First-principles data

Task: estimate the r²SCAN+rVV10 result for rhombohedral RbErS2 (10-11) covered by cubic NaCl (100).
Answer: work of separation 0.234 J/m², shortest distance across 2.74 Å and interface dipole 0.584 eV

Q: What does r²SCAN+rVV10 give for monoclinic PbTi3O7 (001) covered by bcc Li (110) (remark: this method failed a lab check: work of separation)?
A: The work of separation is 3.67 J/m².

Q: What does r²SCAN+rVV10 give for cubic SiGe (110) covered by orthorhombic SnS (100)?
A: The work of separation is 0.71 J/m², the shortest distance across is 2.16 Å and the interface dipole is -0.88 eV.

Q: What does r²SCAN+rVV10 give for C15 YRh2 (100) covered by A15 Nb3Au (100)?
A: The work of separation is 4.90 J/m², the shortest distance across is 2.68 Å and the contact potential is -0.37 eV.

Q: What does r²SCAN+rVV10 give for P-3m1 NiTe2(0001) on P4/mmm TiAlN2(001) [rock salt (100)]?
A: The work of separation is 1.43 J/m², the shortest distance across is 2.81 Å and the contact potential is 3.02 eV.

Task: estimate the r²SCAN+rVV10 result for Pm-3m LaAlO3(110) on P3121 Te(10-10).
Answer: work of separation 0.37 J/m², shortest distance across 2.75 Å and interface dipole 0.13 eV

Task: estimate the r²SCAN+rVV10 result for I4/mmm Mn2Au(103) on P63/mmc Tl(10-11).
Answer: work of separation 1.68 J/m², shortest distance across 2.86 Å and contact potential 0.79 eV

Task: estimate the r²SCAN+rVV10 result for Cd (0001)/β-gallia-type Al2O3 (100) (remark: this method failed a lab check: a work of adhesion's change between two substrates).
Answer: work of separation 0.41 J/m², work of adhesion (at most twice the metal's surface energy) 0.41 J/m² and contact angle 97 degrees